DFT results

Q: What does r²SCAN give for Nb₅Fe₃ (space group I4/mcm, No. 140)?
A: The volume of the conventional unit cell (32 atoms) is 504.0 Å³.

Q: What does PBEsol give for HfTiNi8 (space group P4/m)?
A: The volume of the conventional unit cell is 116.6 Å³, the number of formula units Z is 1 and the volume per atom is 11.66 Å³.

Task: estimate the PBEsol result for B2 AuMg (space group Pm-3m, No. 221).
Answer: cell volume V 34.59 Å³, number of atoms in the cell 2 and volume per atom 17.30 Å³

Task: estimate the HSE06 result for Sc₂SnO₅ (space group C2/c, No. 15).
Answer: cell volume V 1274 Å³ and number of formula units Z 12

Q: What does PBE+D3(BJ) give for B₄N₃As (space group P-6m2, No. 187)?
A: The cell volume V (8 atoms) is 91.27 Å³.

Task: estimate the LDA result for TaAu₄ (space group I4/mmm, No. 139).
Answer: cell volume V 167.0 Å³ and number of atoms in the cell 10

Q: What does r²SCAN give for Ni₃Ir₂Zn₂ (space group C2/m, No. 12)?
A: The unit cell volume (Z = 2) is 173.9 Å³.

Task: estimate the PBEsol result for La₂MoN₂O₂ (space group P-6m2, No. 187).
Answer: volume of the conventional unit cell 103.6 Å³, number of formula units Z 1 and volume per atom 14.81 Å³

Q: What does SevenNet-l3i5 (machine-learned potential) give for K₂TaNbO₆ (space group P4mm, No. 99)?
A: The unit cell volume is 133.8 Å³, the number of atoms in the cell is 10 and the volume per atom is 13.38 Å³.

Task: estimate the optB86b-vdW result for KSrI₂F (space group P4/nmm, No. 129).
Answer: unit cell volume (10 atoms) 317.1 Å³

Q: What does PBEsol give for B20 cobalt monogermanide (space group P2₁3, No. 198)?
A: The cell volume V is 95.34 Å³ and the number of formula units Z is 4.

Q: What does PET-OMat-S (machine-learned potential) give for Ta3NbSe16I2 (space group F222)?
A: The volume of the conventional unit cell is 2510 Å³, the number of formula units Z is 4 and the volume per atom is 28.53 Å³.

Task: estimate the r2SCAN+rVV10 result for YMg₃AsP₂ (space group C2/m, No. 12).
Answer: cell volume (Z = 8) 1174 Å³

Task: estimate the r²SCAN result for ScRuN (space group P4/mmm, No. 123).
Answer: unit cell volume (Z = 3) 110.6 Å³ and volume per atom 12.29 Å³

Task: estimate the r²SCAN result for Ru₂W₃C₂N₃ (space group P-6m2, No. 187).
Answer: unit-cell volume (10 atoms) 101.8 Å³

Task: estimate the r²SCAN result for Pb₂SnZrO₆ (space group P4/mmm, No. 123).
Answer: conventional cell volume 140.1 Å³ and number of atoms in the cell 10

Task: estimate the r²SCAN result for YMn₂O₆ (space group P-31m, No. 162).
Answer: unit cell volume (9 atoms) 100.8 Å³

Task: estimate the r²SCAN result for In₃GaAl₂As₆ (space group P3m1, No. 156).
Answer: unit cell volume 307.3 Å³ and number of formula units Z 1

Q: What does rev-vdW-DF2 give for Sr₂Bi (space group I4/mmm, No. 139)?
A: The unit cell volume is 461.8 Å³ and the number of atoms in the cell is 12.

Q: What does PET-OMat-S (machine-learned potential) give for VCu2 (space group Immm)?
A: The unit cell volume is 73.44 Å³ and the number of atoms in the cell is 6.

Task: estimate the HSE06 result for Sc₃Hf₂AlRh₆ (space group Immm, No. 71).
Answer: unit cell volume (Z = 2) 389.3 Å³

Task: estimate the PET-OMAD-S (machine-learned potential) result for face-centered cubic platinum.
Answer: volume of the unit cell 59.99 Å³ and number of atoms in the cell 4

Task: estimate the PET-MAD-S 1.6 (machine-learned potential) result for lanthanum hexaboride (space group Pm-3m, No. 221).
Answer: unit-cell volume 72.65 Å³ and number of formula units Z 1

Task: estimate the PBEsol result for Sr₂Ag (space group C2/m, No. 12).
Answer: unit-cell volume (12 atoms) 451.2 Å³ and volume per atom 37.60 Å³